| crystal | space group | method | result |
|---|---|---|---|
| URhAl | P-62m | r²SCAN | average Bader charge of U 1.29 e; average Bader charge of Rh -2.43 e; average Bader charge of Al 1.14 e |
| MnIr2Ga4 | R-3m, no. 166 | r²SCAN | electric field gradient V_zz at Mn 0.80 ×10²¹ V/m²; η of the EFG at Mn 0.00; abs(C_Q) for Mn 6.36 MHz; maximum manganese nuclear quadrupole resonance (NQR) frequency 1.91 MHz |